Q: What does r²SCAN+U give for Cr5O12 in Pbcn, #60?
A: The mean atomic volume is 12 Å³ per atom.